{"formula": "P4mm PbTiO3(100) on F-43m CdSe(110)", "xc": "r²SCAN+rVV10 with HSE06 band edges", "Ev(PbTiO3) - Ev(CdSe) [eV]": -1.01, "Ec(PbTiO3) - Ec(CdSe) [eV]": 0.462}
{"formula": "F-43m CdSe(100) on F-43m InP(100), fit 2", "xc": "r²SCAN+rVV10 with dielectric-dependent hybrid r²SCAN band edges", "Ev(CdSe) - Ev(InP) [eV]": -0.30}